Calculated properties

At the r2SCAN meta-GGA level, MgRhAsO<sub>6</sub> (P-31c, no. 163) shows a V<sub>zz</sub>(As) of 2.48 ×10²¹ V/m², an EFG asymmetry (As) of 0.00, an As quadrupolar coupling magnitude of 18.6 MHz, a highest As NQR frequency of 9.31 MHz, a V<sub>zz</sub>(O) of -8.00 ×10²¹ V/m² and an EFG asymmetry (O) of 0.72.
At the r2SCAN meta-GGA level, Y2MgRu (Pnma) shows a V<sub>zz</sub>(Y) of -5.94 ×10²¹ V/m², an EFG asymmetry (Y) of 0.76, a V<sub>zz</sub>(Mg) of 1.29 ×10²¹ V/m², an EFG asymmetry (Mg) of 0.46, a Mg quadrupolar coupling magnitude of 6.19 MHz and a highest Mg NQR frequency of 1.79 MHz.
According to r2SCAN meta-GGA, Ba<sub>3</sub>CaZn<sub>8</sub> (P3m1, no. 156) has a V<sub>zz</sub>(Ca) of -0.01 ×10²¹ V/m².
At the r2SCAN+U level, KLiWF<sub>6</sub> (C2/c, no. 15) shows a V<sub>zz</sub>(K) of -1.81 ×10²¹ V/m², an EFG asymmetry (K) of 0.38, a K quadrupolar coupling magnitude of 2.64 MHz, a highest K NQR frequency of 1.35 MHz, a V<sub>zz</sub>(Li) of 0.069 ×10²¹ V/m² and an EFG asymmetry (Li) of 0.61.
At the r2SCAN meta-GGA level, La<sub>2</sub>NiCuC (P4/mmm, no. 123) shows a V<sub>zz</sub>(La) of -30.8 ×10²¹ V/m², an EFG asymmetry (La) of 0.13, a La quadrupolar coupling magnitude of 153 MHz, a highest La NQR frequency of 32.8 MHz, a V<sub>zz</sub>(Ni) of -6.26 ×10²¹ V/m² and an EFG asymmetry (Ni) of 0.00.
According to r2SCAN meta-GGA, WNi<sub>14</sub>Al (P4/mmm, no. 123) has a V<sub>zz</sub>(W) of -4.18 ×10²¹ V/m², an EFG asymmetry (W) of 0.00, a V<sub>zz</sub>(Al) of -0.22 ×10²¹ V/m², an EFG asymmetry (Al) of 0.00, an Al quadrupolar coupling magnitude of 0.789 MHz and a highest Al NQR frequency of 0.237 MHz.
According to r2SCAN+rVV10, K<sub>2</sub>BeTe<sub>2</sub> (Ibam, no. 72) has a V<sub>zz</sub>(K) of -0.91 ×10²¹ V/m², an EFG asymmetry (K) of 0.89, a K quadrupolar coupling magnitude of 1.32 MHz, a highest K NQR frequency of 0.742 MHz, a V<sub>zz</sub>(Be) of 0.025 ×10²¹ V/m² and an EFG asymmetry (Be) of 0.50.
At the r2SCAN meta-GGA level, FeNbPd6 (P4/mmm) shows a V<sub>zz</sub>(Nb) of 0.70 ×10²¹ V/m², an EFG asymmetry (Nb) of 0.16, a Nb quadrupolar coupling magnitude of 5.42 MHz, a highest Nb NQR frequency of 0.901 MHz, a V<sub>zz</sub>(Fe) of 5.82 ×10²¹ V/m² and an EFG asymmetry (Fe) of 0.10.
At the r2SCAN+rVV10 level, NaCuSbTe3 (P21/m) shows a V<sub>zz</sub>(Na) of -0.22 ×10²¹ V/m², an EFG asymmetry (Na) of 0.14, a Na quadrupolar coupling magnitude of 0.552 MHz, a highest Na NQR frequency of 0.277 MHz, a V<sub>zz</sub>(Cu) of 2.35 ×10²¹ V/m² and an EFG asymmetry (Cu) of 0.34.
At the r2SCAN meta-GGA level, La<sub>2</sub>AlSn (P2<sub>1</sub>/m, no. 11) shows a V<sub>zz</sub>(Al) of -1.87 ×10²¹ V/m², an EFG asymmetry (Al) of 0.86, an Al quadrupolar coupling magnitude of 6.64 MHz, a highest Al NQR frequency of 1.80 MHz, a V<sub>zz</sub>(Sn) of -6.38 ×10²¹ V/m² and an EFG asymmetry (Sn) of 0.96.
According to r2SCAN meta-GGA, ScFeBC (P4/nmm) has a V<sub>zz</sub>(Sc) of 0.01 ×10²¹ V/m², a V<sub>zz</sub>(Fe) of 2.92 ×10²¹ V/m², an EFG asymmetry (Fe) of 0.00, a V<sub>zz</sub>(B) of -2.03 ×10²¹ V/m², an EFG asymmetry (B) of 0.00 and a B quadrupolar coupling magnitude of 1.99 MHz.
At the r2SCAN meta-GGA level, TaMo<sub>2</sub>Si<sub>6</sub> (C222, no. 21) shows a V<sub>zz</sub>(Ta) of -9.01 ×10²¹ V/m², an EFG asymmetry (Ta) of 0.21, a Ta quadrupolar coupling magnitude of 690 MHz, a highest Ta NQR frequency of 147 MHz, a V<sub>zz</sub>(Mo) of -2.81 ×10²¹ V/m² and an EFG asymmetry (Mo) of 0.28.